DFT results

r2SCAN+U+rVV10 gives C1 Cl18 Na1 W6 (space group P1) a volume of 24.1 Å³/atom. r2SCAN with HSE06 band edges predicts that a Li-for-Ca substitution (Li_Ca) in barium calcium tungstate (space group I4/m) has a transition level above valence band (+1/0) of 0.79 eV, a transition level below conduction band (+1/0) of 3.54 eV, a transition level above valence band (0/-1) of 0.91 eV and a transition level below conduction band (0/-1) of 3.42 eV. DFT-r2SCAN predicts that In2 O6 Sc1 Y1 (space group R3) has a refractive indices for light polarised (across c) of 2.074 and a refractive indices for light polarised (along c) of 2.018. r2SCAN+rVV10 gives Ag1 K1 Te3 U1 (space group Cmcm) a sizes of spin moments (with spin-orbit coupling, U) of 2.03 μB. DFT-r2SCAN gives C4 Hf2 Ta1 V3 (space group P-3m1) a formation energy of -0.55 eV/atom. r2SCAN shifted to the HSE06 gap predicts that Al1 Mg2 N4 Ta1 (space group Pmn2_1) has a refractive index at long wavelengths of 2.17, an electronic permittivity of 4.72, a refractive index at 589 nm of 2.23, a birefringence at long wavelengths of 0.066, a birefringence at 589 nm of 0.076 and a Abbe number of 29. r2SCAN+rVV10 predicts that C6H6Br3N (space group P2_1/m) has a field gradient Vzz (N) of 2.44 ×10²¹ V/m², a field gradient's asymmetry (N) of 0.62, a quadrupole coupling size (N) of 1.21 MHz and a highest NQR line (N) of 1.09 MHz. DFT-HSE06 gives Cs2 S7 Sb4 (space group P2_1/c) a calculated least direct gap of 2.28 eV, a calculated band gap with spin-orbit coupling of 2.25 eV and a calculated least direct gap with spin-orbit coupling of 2.26 eV.